Simulation summary

[DFT (r2SCAN)] Au5In4Ge (P1): volume of the conventional unit cell = 213.4 Å³, number of atoms in the cell = 10
[DFT (r2SCAN)] Ir2Rh3 (P21/m): conventional cell volume = 139.0 Å³, number of formula units Z = 2
[PET-MAD-S 1.6 (machine-learned potential)] PtTe2 (P-3m1) (remark: doubtful: it relaxed to a cell whose proportions differ from the given one's by over 8%): cell volume V = 79.61 Å³, number of atoms in the cell = 3
[HSEsol] Cu2CdSnTe2Se2 (Fmm2): unit cell volume (Z = 4) = 849.6 Å³, volume per atom = 26.55 Å³
[AM05] Sc2In2YN5 (R-3m): conventional cell volume (hexagonal axes) = 370.4 Å³, number of atoms in the cell = 30, volume per atom = 12.35 Å³
[DFT (r2SCAN)] CuGeAsSe (R3m): conventional cell volume (hexagonal axes, Z = 3) = 260.9 Å³, volume per atom = 21.74 Å³
[DFT (PBEsol)] LaYGaSi (Amm2): cell volume = 192.2 Å³, number of formula units Z = 2
[PET-MAD-S 1.6 (machine-learned potential)] Cs2LiAlI6 (P4/mmm): cell volume V (10 atoms) = 401.4 Å³
[Stillinger-Weber (force field)] ordered Hg0.5Zn0.5Se (P3m1): volume of the unit cell (4 atoms) = 101.1 Å³, volume per atom = 25.27 Å³
[DFT (r2SCAN)] CuAlGe2P4 (I-4): unit cell volume (Z = 2) = 310.9 Å³, volume per atom = 19.43 Å³
[MACE-MPA-0+D3(BJ) (machine-learned potential)] C4H6I2N2Zn (Cmcm): volume of the unit cell = 1048 Å³, number of atoms in the cell = 60
[DFT-LDA] Cu2P (Fm-3m): unit cell volume (12 atoms) = 153.2 Å³, volume per atom = 12.77 Å³
[r2SCAN+SOC] NbMoWPt2Si6 (Cm): conventional cell volume (22 atoms) = 317.9 Å³
[PBE+U] Li2FeGaF7 (Imma): unit cell volume (Z = 4) = 545.6 Å³
[HSE03] ordered Sn0.5Ge0.25Si0.25 (P3m1): conventional cell volume = 224.5 Å³, number of atoms in the cell = 8
[DFT (r2SCAN)] CuMg30AlO32 (P4/mmm): unit cell volume (64 atoms) = 593.9 Å³
[DFT (r2SCAN)] SrCa8Rh2 (C2/m): volume of the unit cell = 807.4 Å³, number of formula units Z = 2
[CHGNet 0.3.0+D3(BJ) (machine-learned potential)] cubic perovskite BaSnO3: volume of the unit cell = 72.04 Å³, number of atoms in the cell = 5
[DFT (r2SCAN)] Zr2CN (P-3m1): unit cell volume = 151.2 Å³, number of atoms in the cell = 12, volume per atom = 12.60 Å³
[DFT (r2SCAN)] ReN2 (C2/m): volume of the unit cell = 108.6 Å³, number of formula units Z = 4
[DFT (PBEsol)] Ga2GeTe (I-42d): volume of the unit cell = 423.4 Å³, number of atoms in the cell = 16
[DFT (r2SCAN)] Ca3MgRh8 (R3m): unit cell volume (hexagonal axes, 36 atoms) = 617.4 Å³
[BEEF-vdW] Ba2SrZn (Cmm2): unit cell volume (8 atoms) = 372.9 Å³
[r2SCAN0] MgTa2O6 (P42/mnm): unit cell volume = 202.0 Å³, number of formula units Z = 2